Compound	Space group	Case	Theory	Remark	Result
Ba5O4	No. 87	-	r²SCAN+rVV10	-	ΔHf -2.45 eV per atom
CsNaLiAs	No. 11	-	r²SCAN+rVV10 shifted to the HSE06 gap	-	long-wavelength index of refraction 2.49; optical dielectric constant 6.22; n(589 nm) 2.99; zero-frequency electronic birefringence Δn(0) 0.160; Δn(589 nm) 0.504; threshold energy for direct absorption of 1 per micrometer 1.49 eV
CsC3ON3	No. 14	-	DFT (r2SCAN)	-	shear modulus 5.7 GPa; Young's modulus of elasticity 14.7 GPa; Poisson's coefficient ν 0.28; calculated density 2.64 g cm⁻³; bulk modulus 9.7 GPa; universal anisotropy factor AU 2.2
Be8Cd8Sn16BiP31	No. 1	(10-1) slab	DFT (r2SCAN)	-	surface energy σ 0.77 J/m²
amorphous Ge31Te69	-	-	r²SCAN+rVV10	a learned potential made the glass	mass density (ρ) 5.40 g cm⁻³
GaVO4	No. 63	-	r²SCAN+D3(BJ)-ATM	-	mean atomic volume 11.4 Å3/atom
rutile IrO2	-	-	PBE0	-	spin moment of iridium 0.11 μ_B
Hf4Zn2CN	P-3m1	-	DFT (r2SCAN)	-	⟨V_Bader⟩(Hf) 14.1 Å^3; ⟨V_Bader⟩(Zn) 22.6 Å^3; ⟨V_Bader⟩(C) 13.6 Å^3; ⟨V_Bader⟩(N) 12.0 Å^3
TaNbSi2C4	No. 156	-1.5% biaxial strain in the (10-10) plane	DFT (LDA)	-	mean atomic volume 11.8 Å3/atom
CuSe2Br6	P-1	-	r²SCAN+rVV10	-	mean atomic volume 29.2 Å3/atom
Bi7O8(SO4)3	P1	-	DFT (r2SCAN)	with spin-orbit coupling	energy relative to the most stable decomposition products 31 meV per atom
V4Rh5Zn	No. 123	-	DFT (r2SCAN)	-	V 3d partial density of states at the Fermi level per eV per V atom 1.07; Rh 4d partial density of states at the Fermi level per eV per Rh atom 0.36; Zn 3d partial density of states at the Fermi level per eV per Zn atom 0.012
KICl2	C2/c	(001) surface, 17.3 Å film	hybrid DFT (HSE06)	-	surface energy σ 0.06 J/m²
InSiP3	No. 62	-	r²SCAN+SOC	The undoped crystal's own electrons and holes change the coefficient by 10 μV/K or more up to 10¹⁸ per cm³ at 300 K, up to 10¹⁹ at 600 K and up to 10²⁰ at 900 K, and the second set's often at heavier doping and lower temperature too. Those values, of which some even have their sign reversed, hang on the gap, and on giving electrons and holes the same relaxation time. r2SCAN usually makes a gap too narrow. HSE06 gives these bands a gap of 0.50 eV	Seebeck coefficient S of the undoped material at 300 K -73 uV/K; Seebeck coefficient S of the undoped material at 600 K -44 uV/K; Seebeck coefficient S of the undoped material at 900 K -31 uV/K
InGaTe2	No. 156	-	r²SCAN+D3(BJ)	-	calculated lowest direct bandgap 0.649 eV
BaMgGaSn2	No. 119	-	DFT (r2SCAN)	-	cell length a 4.739 angstrom; c-axis length 12.73 angstrom; calculated density 5.445 g cm⁻³; mean nearest-neighbor separation 3.047 angstrom; minimum distance between any two atoms 2.888 angstrom
YPtAl2	No. 63	-	DFT (r2SCAN)	-	400–700 nm absorption cross section per volume of a sphere in water in the small-particle limit 17 μm²/μm³; 700–1350 nm absorption cross section per volume of a sphere in water in the small-particle limit 5.4 μm²/μm³
Y3GaO	No. 63	-	DFT (r2SCAN)	-	net magnetization 0.00 μ_B/atom
Ba3Sr2CaTe6	No. 12	-	HSE06+SOC	-	intrinsic σ/τ at 900 K 3.3e-05 ×10¹⁸ per Ω m s
Rb2CaZnF6	No. 225	-	PBEsol+D3	-	mean atomic volume 15.4 Å3/atom
ZnCo(PO4)(OH)	No. 2	-	r²SCAN+U	-	rms atomic displacement of zinc per Cartesian direction at 0 K 0.045 angstrom; rms atomic displacement of cobalt per Cartesian direction at 0 K 0.043 angstrom; rms atomic displacement of hydrogen per Cartesian direction at 0 K 0.134 angstrom; rms atomic displacement of phosphorus per Cartesian direction at 0 K 0.040 angstrom; rms atomic displacement of oxygen per Cartesian direction at 0 K 0.059 angstrom
NiRh4Ir7	P-1	-	DFT (r2SCAN)	-	ωp 4.76 eV; rms band velocity at the Fermi level 3.22 ×10⁵ m/s; ρλ 7.96 ×10⁻¹⁶ Ω m²; minimum plasma energy ħω_p 4.03 eV; largest principal plasma frequency 5.45 eV; ρ0λ along the best axis 6.47 ×10⁻¹⁶ Ω m²
zinc-blende SiGe	F-43m	B on Ge's site next to P on Si's site, an ordered alloy	hybrid DFT (HSE06)	-	total magnetization for charge state q = 0 0 μ_B
LiAgCdSiSe3Te	P1	-	hybrid DFT (HSE06)	-	ΔHf -0.64 eV per atom
O	No. 139	at 2 GPa	r²SCAN+D3(BJ)	-	mean atomic volume 9.8 Å3/atom
MgCdSi2P4	No. 82	-1.2% biaxial strain in the (001) plane	PET-MAD-S 1.6 (machine-learned potential)	without LO-TO splitting	highest optical phonon frequency at Γ 474 cm^-1
YNiAl4Ge2	No. 166	(11-20) slab, 6.1 Å film	hybrid DFT (HSE06)	-	work function φ 4.28 eV
NbNiCuZn	No. 216	-	DFT (r2SCAN)	-	⟨V_Bader⟩(Nb) 13.7 Å^3; ⟨V_Bader⟩(Ni) 13.7 Å^3; ⟨V_Bader⟩(Cu) 12.9 Å^3; ⟨V_Bader⟩(Zn) 12.5 Å^3
Ba2Sc2O5	No. 15	(10-1) slab, Ba termination above 2 O, from the bulk band edges	DFT (r2SCAN)	-	surface IP 3.68 eV
Ca2GeO4	Pnma	-	GW (G₀W₀@r²SCAN)	-	calculated band-gap energy 6.49 eV
PdPt2Zn4	No. 139	-	DFT (r2SCAN)	-	mean atomic volume 15.4 Å3/atom
ScTi5N4	No. 12	-	DFT (r2SCAN)	-	mean atomic volume 11.7 Å3/atom